Calculated properties

Q: What does DFT (PBEsol) give for RhCo2Ni2Al5 [P4/mmm]?
A: The total spin moment is 0.26 μB per formula unit.

Task: estimate the r2SCAN meta-GGA result for N2 Th1 Y1 [P4/mmm, no. 123].
Answer: total spin moment 0.00 μB per formula unit